Calculated properties

| Compound | Space group | Method | Unit cell volume [Å³] | Number of atoms in the cell |
|---|---|---|---|---|
| orthorhombic In3AlAs2Sb2 | Cmm2 | PET-OMAD-S (machine-learned potential) | 477.6 | 16 |